TaPt2 (I4/mmm)
functional: r²SCAN
magnetic moment per formula unit: 0.00 μB

EuInN (P4/nmm, No. 129)
functional: r²SCAN
magnetic moment per formula unit: 6.7 μB

Ba2Pb5Te2 (P4/nmm)
functional: r2SCAN+rVV10
magnetic moment per formula unit: 0.00 μB

MnCo5Ga6 (Immm, No. 71)
functional: r²SCAN
remark: other calculations of this phase find no net moment
magnetic moment per formula unit: 6.66 μB